| Crystal | Space group | Method | net spin moment [μB/atom] |
|---|---|---|---|
| Ag2 Ba1 Bi1 F8 | Pmn2_1, orthorhombic | r2SCAN | 0.08 |